First-principles data

Formula; Space group; Case; Method; Result
tetragonal Li2BaPaF8; I-4; -; r²SCAN; heat of formation -3.84 eV per atom
hexagonal Co2Si; P-62m; -; GGA-PBEsol; "DOS within ~0.2 eV of EF 1.306 states/eV per atom; spin polarization ratio near the Fermi energy -39.88 %; maximum site-projected spin moment 0.602 Bohr magnetons"
Chevrel phase LiMo6Se8; R-3; (11-20) slab; r²SCAN; work function φ 5.31 eV
Mn3ReN4; I222; -; r²SCAN; "modulus of elasticity in shear 47 GPa; E-modulus 125 GPa"
hexagonal Lu3Co11B4; P6/mmm; -; r²SCAN; magnetization 0.60 T
trigonal Hf2VS3Se3; P3m1; with the lattice vectors of Hf2SnS3Se3; optB88-vdW; total magnetic moment per atom 0.12 μB/atom
monoclinic CsKNi(CN)4; C2/c; -; r²SCAN; hole effective mass at 12° from the normal to the bc plane 4.6 m_0
rhombohedral Ca6Ga2As2Se5; R-3m; -; r2SCAN+rVV10; bulk modulus 57 GPa